Computed values

- In2SbTe5 (space group Cm): r²SCAN+rVV10 cell volume (Z = 8) 2163 Å³
- ordered ReSe0.5Te1.5 (space group P-1): HSE06+D3 cell volume 290.1 Å³, number of atoms in the cell 12, volume per atom 24.18 Å³
- BC2N (space group Pmmn): r²SCANh cell volume 74.00 Å³, number of atoms in the cell 8, volume per atom 9.250 Å³
- ZnCaGe2O6 (space group P4/mmm): DFT-PBEsol cell volume 102.1 Å³, number of atoms in the cell 10